First-principles data

With PBEsol, we obtain for YFe2Ga2C (P4/mmm) a conventional cell volume (Z = 1) of 79.15 Å³ and a volume per atom of 13.19 Å³.
With MACE-MPA-0 (machine-learned potential), we obtain for Sc4BiTe2Se (I4/mmm) a unit-cell volume of 395.5 Å³ and a number of atoms in the cell of 16.
Calculations on RbO3I (R3m) with PBEsol yield a unit cell volume (hexagonal axes) of 267.9 Å³ and a number of formula units Z of 3.
With r2SCAN+rVV10, we obtain for Na2Se2 (P63/mmc) a cell volume V of 197.7 Å³, a number of atoms in the cell of 8 and a volume per atom of 24.71 Å³.
Calculations on ReMoSSe3 (P3m1) with rVV10 yield a unit cell volume of 122.4 Å³ and a number of atoms in the cell of 6.
With r2SCANh, we obtain for Ga16SnGe7S8 (I-4) a volume of the conventional unit cell of 1427 Å³, a number of formula units Z of 2 and a volume per atom of 22.29 Å³.
Calculations on ScInN2 (P3m1) with PBEsol yield a cell volume (4 atoms) of 59.12 Å³ and a volume per atom of 14.78 Å³.
Calculations on Li3AgBr4 (R-3m) with PBEsol yield a volume of the unit cell (hexagonal axes) of 497.9 Å³, a number of atoms in the cell of 24 and a volume per atom of 20.74 Å³.
With r2SCAN, we obtain for Na2ZnSe2 (Ibam) a volume of the unit cell of 471.8 Å³ and a number of formula units Z of 4.
Calculations on LaTi2Ir3 (P4/mmm) with PET-MAD-S 1.6 (machine-learned potential) yield a cell volume (6 atoms) of 104.2 Å³.
Calculations on La2SnSe (R-3m) with r2SCAN+rVV10 yield a cell volume V (hexagonal axes, 12 atoms) of 383.9 Å³.
Calculations on CaLaLiIn (P-43m) with r2SCAN yield a unit cell volume of 475.6 Å³ and a number of atoms in the cell of 16.
With MACE-MPA-0 (machine-learned potential), we obtain for SrPtCuZn (R3m) a cell volume V (hexagonal axes) of 266.8 Å³, a number of atoms in the cell of 12 and a volume per atom of 22.23 Å³.
Calculations on In3NAsSb (Cm) with PBEsol yield a unit cell volume of 304.5 Å³ and a number of formula units Z of 2.
Calculations on Cs3AcTh2Te6 (C2/m) with r2SCAN+rVV10 yield a volume of the conventional unit cell of 995.8 Å³ and a number of formula units Z of 2.
Calculations on Y3InZn2 (P4/mmm) with PBEsol yield a unit-cell volume of 138.2 Å³, a number of atoms in the cell of 6 and a volume per atom of 23.03 Å³.